DFT-r2SCAN gives PrAu4Zn (R3m) (remark: 4f moments left out) a total spin moment per formula unit of 0.00 μB.

r2SCAN+rVV10 predicts that Cs3Na2NpCl9 (P-3m1) has a total spin moment per formula unit of 3.0 μB.

DFT-HSE06 gives Bi2TeO6 (Aea2) a total spin moment per formula unit of 0.00 μB.

r2SCAN+rVV10 predicts that Rh2AgZn3 (P4/mmm) has a total spin moment per formula unit of 0.00 μB.

r2SCAN+U+rVV10 predicts that Mg2Mo3O8 (P63mc) has a total spin moment per formula unit of 0.00 μB.

DFT-PBEsol gives Sc6Co3InGa2 (Cmmm) (remark: another spin order may be lower) a total spin moment per formula unit of 1.81 μB.

DFT-HSE06 gives GaSbO4 (P2/c) a total spin moment per formula unit of 0.00 μB.

r2SCAN+U predicts that CrWO3 (R32) has a total spin moment per formula unit of 0.00 μB.

DFT-r2SCAN predicts that Nb4CrN5 (I4/mmm) (remark: not the ground state) has a total spin moment per formula unit of 2.91 μB.

PBE+U predicts that cubic perovskite TlMnCl3 (Pm-3m) (remark: in its own antiferromagnetic order) has a total spin moment per formula unit of 0.00 μB.

DFT-HSE06 gives K4ZnAs2 (R-3m) a total spin moment per formula unit of 0.00 μB.

DFT-r2SCAN predicts that SrLaNi8B2 (P6/mmm) has a total spin moment per formula unit of 0.00 μB.